compound & space group & method & cell volume (Z = 2) [Å³] \\
\hline
Cs$_{2}$InAs & Amm2 & PBE0-1/3 & 352.4 \\